hybrid DFT (HSE06) gives RbLiZrBr6 (P-31c) a theoretical energy band gap of 4.11 eV. vdW-DF3-opt2 gives cotunnite-type SrH2 (Pnma) a theoretical energy band gap of 3.14 eV. r2SCAN+U gives GaZrMoO6 (P42nm) a me* (DOS) of 13 mₑ, a CB effective density of states at 300 K of 1.2e+21 per cm³, an E(next same-spin CB) − E(lowest CB) of 0.05 eV, an effective mass of a hole (m*h) of 6.7 mₑ, a mdh* of 9.4 mₑ and an effective valence band density of states (300 K) of 7.2e+20 per cm³. DFT (r2SCAN) predicts that Y3Rh2Cu (P-3m1) has an average atomic basin volume of yttrium from Bader analysis of 15.2 Å³, an average atomic basin volume of rhodium from Bader analysis of 27.1 Å³ and an average atomic basin volume of copper from Bader analysis of 21.4 Å³. DFT (r2SCAN) gives the (101) surface of La2PdGa10 (I4/mmm) (ending in half a plane of La over Ga) an average surface formation energy of 0.93 J/m^2 and a mean direction-averaged surface stress (tensile positive) of 1.5 N/m. r2SCAN+rVV10 gives SrBi2SnS6 (R3) a 6s orbital population per Bi atom (occupied states) of 2.0, an occupied Bi 6s band center relative to the valence band maximum of -10.05 eV, a 6p orbital population per Bi atom (occupied states) of 2.1, a 5s orbital population per Sn atom (occupied states) of 1.2, an occupied Sn 5s band center relative to the valence band maximum of -8.18 eV and a 5p orbital population per Sn atom (occupied states) of 1.9. r2SCAN+rVV10 and r2SCAN predicts that MgZn4Te5 (P3m1) has a centre of the most intense infrared absorption band of 176 cm⁻¹, an IR intensity of the most intense mode of 519 km/mol, a combined IR intensity of all vibrational modes of 1621 km/mol and a highest longitudinal-optic (LO) polar mode frequency of 304 cm⁻¹. r2SCAN+U predicts that La3NiAl2O9 (P-3m1) has a ratio of absorption cross-section to particle volume for a small sphere suspended in water at wavelengths of 400 to 700 nm of 3.1 μm²/μm³ and a ratio of absorption cross-section to particle volume for a small sphere suspended in water at wavelengths of 700 to 1350 nm of 7.5 μm²/μm³. DFT (r2SCAN) predicts that ZnInF4 (P1) has an average atomic basin volume of zinc from Bader analysis of 9.0 Å³, an average atomic basin volume of indium from Bader analysis of 15.6 Å³ and an average atomic basin volume of fluorine from Bader analysis of 12.5 Å³. r2SCAN+rVV10 gives SbAsTe3 (Pnma) an elastic shear modulus of 14.3 GPa, an E-modulus of 36.1 GPa, a Poisson coefficient of 0.26, a density ρ of 6.08 g cm⁻³, a modulus of hydrostatic compression of 23.6 GPa and a universal anisotropic index of 1.8. DFT (r2SCAN) predicts that SrRuOsO6 (P312) has a Ru spin moment magnitude (with SOC) of 1.29 μ_B, an Os spin moment magnitude (with SOC) of 1.06 μ_B and a total spin moment (SOC included) of 0.08 μB per formula unit. hybrid DFT (HSE06) gives SrCoPaO5 (C2/c) a theoretical energy band gap of 3.08 eV. DFT (r2SCAN) predicts that La5Pd2Au5 (C2/m) has a ratio of absorption cross-section to particle volume for a small sphere suspended in water at wavelengths of 400 to 700 nm of 25 μm²/μm³ and a ratio of absorption cross-section to particle volume for a small sphere suspended in water at wavelengths of 700 to 1350 nm of 6.0 μm²/μm³. DFT (r2SCAN) predicts that amorphous Ta63Zr37 (remark: a learned potential made the glass; some cells are partly ordered) has a harmonic phonon specific heat at 100 K of 0.129 kJ/(kg K), a harmonic phonon specific heat at 150 K of 0.149 kJ/(kg K), a harmonic phonon specific heat at 200 K of 0.157 kJ/(kg K), a harmonic phonon specific heat at 250 K of 0.161 kJ/(kg K), a harmonic phonon specific heat at 300 K of 0.163 kJ/(kg K) and a harmonic phonon specific heat at 400 K of 0.166 kJ/(kg K). hybrid DFT (HSE06) gives MgZrN2 (I41/amd) a theoretical direct band gap of 1.58 eV. r2SCAN+SOC gives negative charge carriers (e⁻) in CuBS2 (P21) (remark: The undoped crystal's own electrons and holes change the coefficient by 10 μV/K or more up to 10¹⁸ per cm³ at 900 K, and the second set's often at heavier doping and lower temperature too. Those values hang on the gap, and on giving electrons and holes the same relaxation time. r2SCAN usually makes a gap too narrow. HSE06 gives these bands a gap of 1.96 eV) a thermopower S with 1e+18 carriers/cm³ at 300 K of -598 uV/K, a thermopower S with 1e+19 carriers/cm³ at 300 K of -400 uV/K, a thermopower S with 1e+20 carriers/cm³ at 300 K of -209 uV/K and a thermopower S with 1e+21 carriers/cm³ at 300 K of -65 uV/K.